Computed values

Compound & Symmetry & Functional & Unit cell volume (hexagonal axes) [Å³] & Number of atoms in the cell \\
\hline
rhombohedral B1 La2 & No. 166 & SevenNet-l3i5 (machine-learned potential) & 270.2 & 9 \\